tetragonal TiZrNi (space group #107) by r2SCAN+rVV10 -> unit cell volume (Z = 2) 97.93 Å³
rhombohedral Ti4TaN5 (space group #160) by DFT-r2SCAN -> unit cell volume (hexagonal axes, Z = 3) 292.5 Å³, volume per atom 9.750 Å³
trigonal BaSr2V3O9 (space group #164) by MACE-MPA-0 (machine-learned potential) -> unit cell volume 185.2 Å³, number of atoms in the cell 15
monoclinic Ni3Sn2Bi2 (space group #12) by DFT-PBEsol -> unit cell volume (Z = 2) 264.9 Å³
trigonal MgAlPTe (space group #156) by DFT-r2SCAN -> unit cell volume (4 atoms) 104.0 Å³
tetragonal ThPaGeTe (space group #129) by DFT-r2SCAN -> unit cell volume (Z = 2) 209.1 Å³
monoclinic Ge3TeSe2 (space group #8) by r2SCAN+rVV10 -> unit cell volume (Z = 2) 295.3 Å³, volume per atom 24.61 Å³
trigonal lanthanum yttriate (space group #156) by DFT-PBEsol -> unit cell volume (Z = 1) 73.13 Å³, volume per atom 14.63 Å³
cubic Mo3Fe (space group #223) by DFT-r2SCAN -> unit cell volume 118.2 Å³, number of atoms in the cell 8
W2MoN3 (space group P-6m2) by DFT-r2SCAN -> unit cell volume 61.09 Å³, number of formula units Z 1, volume per atom 10.18 Å³
HfMo2 (space group Fd-3m) by DFT-PBEsol -> unit cell volume (Z = 8) 420.7 Å³
orthorhombic In4N2PAs (space group #25) by DFT (LDA) -> unit cell volume 160.3 Å³, number of formula units Z 1, volume per atom 20.04 Å³